CrO6SbSn (P42nm, #102); r²SCAN+U; Vzz at the Cr nucleus: 1.29 ×10²¹ V/m²; η of the EFG at Cr: 0.38; modulus of the chromium nuclear quadrupole coupling e²Qq/h: 4.70 MHz; highest NQR transition frequency for Cr: 2.41 MHz; Vzz at the Sn nucleus: 5.31 ×10²¹ V/m²; η of the EFG at Sn: 0.79